First-principles data

crystal, space group, system, observed, theory, remark, result
Ba2 Cl6 Ni1, P2_1/c, -, -, r2SCAN+U+rVV10, -, antiferromagnetic transition temperature 3.2 K; mean-field ordering temperature 4.2 K; asymptotic Curie temperature -4.5 K; energy width of the spin-wave spectrum 1.1 meV; spin-wave velocity along the fastest direction 0.83 km/s; spin-wave velocity along the slowest direction 0.52 km/s
Au1 Ni1 Pd1 Pt1, P4mm, -, -, r2SCAN, -, mean Bader effective charge QB of Ni 0.44 e; mean Bader effective charge QB of Pd -0.12 e; mean Bader effective charge QB of Pt -0.27 e; mean Bader effective charge QB of Au -0.05 e
Ag2 Al1 Li1 Sc4, R-3m, -, -, PET-OMat-S (machine-learned potential), -, incompressibility 65 GPa
Ag2 Ba2 Mg1, P4/mbm, -, -, r2SCAN, -, "ħω_p 3.09 eV; root-mean-square Fermi velocity 4.29 ×10⁵ m/s; interconnect figure of merit ρλ 23.6 ×10⁻¹⁶ Ω m²; ωp,min 2.98 eV; Drude plasma energy (maximum over directions) 3.14 eV; ρ × λ (best axis) 23.5 ×10⁻¹⁶ Ω m²"
a-(In2O3)0.396(SnO2)0.507(Ga2O3)0.097, -, -, -, r2SCAN+rVV10, a learned potential made the glass, Cahill minimum lattice thermal conductivity at 300 K 0.90 W m⁻¹ K⁻¹; high-temperature minimum thermal conductivity (Cahill model) 1.0 W m⁻¹ K⁻¹; longitudinal acoustic velocity 5.01 km/s; S-wave velocity 2.49 km/s
K3CaMn2Br9, P-3m1, -, -, r2SCAN+U+rVV10, -, cell volume per atom 32 Å³/atom
C10H8Cl2N2S2Sn, C2/c, -, -, r2SCAN+rVV10, -, electron effective mass along a direction 20° from [101] 1.6 m₀; conduction-band effective mass along b 32 m₀; electron effective mass along a direction 29° from [10−1] 33 m₀
Ga5 In3, P4/mmm, -, -, r2SCAN, -, CIELAB lightness L* 97; color coordinate a* 0.00; b* 1; C*ab 1
Co2 Ni1 Te6, P-31m, -, -, r2SCAN+rVV10, -, DOS at the Fermi level (SOC included) 0.38 per eV per atom
Fe1 Na2 O4 Sn1, P2/m, -, -, r2SCAN+U, -, net magnetization 0.0 μB per atom
La4Ga2O9, P21/c, electrons, -, r2SCAN+SOC, -, Seebeck coefficient at 600 K and a carrier concentration of 1e+18 cm⁻³ -508 uV/K; Seebeck coefficient at 600 K and a carrier concentration of 1e+19 cm⁻³ -313 uV/K; Seebeck coefficient at 600 K and a carrier concentration of 1e+20 cm⁻³ -138 uV/K
Ge1 Se4 Sr2, Ama2, "Se-site F (F_Se), site 4b at 0.25 0.08 0.81", -, r2SCAN+rVV10 with HSE06 band edges, further charges may be stable, luminescence band width at 300 K for capture of a hole by the defect with charge -1 0.48 eV
Tl5MnBr8, C2, -, -, r2SCAN+U+rVV10, -, energy above the ground-state hull 49 meV atom⁻¹; mass per unit volume 6.38 g/cm3; energy of formation including the spin-orbit interaction -0.874 eV atom⁻¹
Ag1 F2 Li1, P6_3/mmc, -, -, evGW0@r2SCAN, -, computed direct band gap 4.959 eV
Mg1 Ni1 Pd14, Amm2, -, -, r2SCAN+SOC, -, Ni orbital moment for magnetization along the c axis 0.065 μ_B; orbital moment μL of Ni for b-axis magnetisation 0.075 μ_B
Ca1 Pb1 Pt1, Pnma, -, -, r2SCAN, -, minimum platinum–lead bond distance d_min 2.77 Å; minimum calcium–platinum bond distance d_min 3.06 Å
Ag1 Hf1 Sc2, P4/mmm, -, -, r2SCAN, -, Sc 3d PDOS at EF (states/eV/Sc atom) 0.96; Hf 5d PDOS at EF (states/eV/Hf atom) 1.00; Ag 4d PDOS at EF (states/eV/Ag atom) 0.036
Au2 La4 O1, Cmce, -, -, r2SCAN, -, O 2p PDOS per atom integrated over occupied states 4.7; DOS-weighted average of E − EF over occupied O 2p states -5.15 eV
Al3 N3 Ta4 Y2, C2/c, -, -, r2SCAN, -, N 2p PDOS per atom integrated over occupied states 4.0; DOS-weighted average of E − EF over occupied N 2p states -6.11 eV
Ba1 Ca1 Te2, Pmmn, -, -, r2SCAN+rVV10, -, energy above the ground-state hull 39 meV atom⁻¹; cohesion energy 4.34 eV atom⁻¹; mass per unit volume 4.78 g/cm3; energy of formation including the spin-orbit interaction -1.974 eV atom⁻¹
Cu3 P1 S1 Se3, Cm, "Se-site As (As_Se), site 2a at 0.16 0 0.76, in the growth that favours it most", -, r2SCAN with HSE06 band edges, -, charge-state 0 formation energy (EF at the VB maximum) 1.25 eV; charge-state -1 formation energy (EF at the VB maximum) 1.41 eV
Cu1 Ge2 Sr1 Zn1, I-4m2, -, -, r2SCAN, -, mean interband ε″ (800–2500 nm) 13
Al1 Zn1 Zr2, P4/mmm, -, -, r2SCAN, -, "ħω_p 3.85 eV; root-mean-square Fermi velocity 3.48 ×10⁵ m/s; interconnect figure of merit ρλ 12.8 ×10⁻¹⁶ Ω m²; ωp,min 2.80 eV; Drude plasma energy (maximum over directions) 4.28 eV; ρ × λ (best axis) 10.7 ×10⁻¹⁶ Ω m²"
Co1 Pd3, P4/mmm, +2% biaxial strain in the (001) plane, "unstrained Co1 Pd3 (phase not stated): ordered moment = 2 μB (for Co, neutron diffraction)", SOGGA, -, N(E) within ~0.2 eV of EF 1.063 states/eV per atom; ⟨vF⟩ 3.320 10⁵ m/s; spin polarization near EF -57.43 %; largest atomic spin magnetic moment 2.059 μ_B; mean in-plane normal stress in the tension-positive convention 3.897 GPa
Sc3InN4, P4/mmm, +1% uniaxial strain along [001], -, HSEsol, -, computed direct band gap 1.306 eV
Al1 In1 Se3, Cmc2_1, "+3% biaxial strain in the (010) plane, other dimensions held", -, HSE06+D3, -, computed Eg 1.8 eV
Ca1 Ge1 H1 Na1 O4, P2_1, -, -, r2SCAN, -, elastic stiffness constant C46 1.5 GPa
Ba2 S5 Sc1 Y1, Cmc2_1, -, -, r2SCAN+rVV10 shifted to the HSE06 gap, -, long-wavelength index of refraction 2.33; optical permittivity ε_opt 5.42; index of refraction n for 589 nm light 2.46; birefringence Δn at long wavelengths 0.050; birefringence Δn at 589 nm 0.063; Abbe number (νd) 13
CuTe, C2/m, -, -, r2SCAN, -, product of resistivity and electron mean free path along the least favourable axis 25.3 ×10⁻¹⁶ Ω m²
Al1 Au2 Cu2 In1 Ti2, P-4m2, -, -, PET-OMat-S (machine-learned potential), -, frequency of the lowest Γ-point optical mode (negative values denote imaginary frequencies) 23.00 cm^-1
Ge1 Pt4 Si3, Pm, -, -, PBEsol, -, cell volume per atom 15 Å³/atom
Cs2 Na1 O4 V1, P2_1/m, -, -, r2SCAN+rVV10, -, modulus of elasticity in shear 18 GPa; Young modulus 46 GPa